Computed values

Calculations on InHHfF6 [P1] with GGA-PBEsol yield a ΔH_f of -2.8 eV per atom.